CoBaN [Cmcm] by r2SCAN → E_f -0.53 eV atom⁻¹
La3GaO6 [Cmc21] by HSE06 → E_f -3.19 eV atom⁻¹
MgAs2P2 [P2_1/c] by BEEF-vdW → E_f -0.24 eV atom⁻¹
Co4YPr [F-43m] by r2SCAN → E_f 0.03 eV atom⁻¹
SnCdK2Br6 [R3] by AM05 → E_f -1.31 eV atom⁻¹
BiLa4Te3 [I4/mmm] by r2SCAN+rVV10 → E_f -1.72 eV atom⁻¹
AuAgIn [F-43m] by PBEsol → E_f -0.06 eV atom⁻¹
Sn2Zn2Au3 [C2/m] by r2SCAN → E_f -0.11 eV atom⁻¹
BeBPS [Pmm2] by HSE06 → E_f -0.49 eV atom⁻¹
SnRu8V3TiGe3 [Pm-3m] by r2SCAN → E_f -0.46 eV atom⁻¹
Li2KCsCl4 [Cmmm] by HSE06 → E_f -1.75 eV atom⁻¹
Ba5Se4Te [I4/m] by r2SCAN → E_f -2.32 eV atom⁻¹
PtRu7 [P4/mmm] by SevenNet-0 (machine-learned potential) → E_f 0.04 eV atom⁻¹
SbSiTe4 [P3] by r2SCAN+rVV10 → E_f -0.09 eV atom⁻¹
Ti2RuAl3 [P63/mmc] by vdW-DF3-opt2 (remark: doubtful: it includes the strain energy of another functional's geometry) → E_f -0.45 eV atom⁻¹
Ga2AlPSe3 [Cm] by TM → E_f -0.59 eV atom⁻¹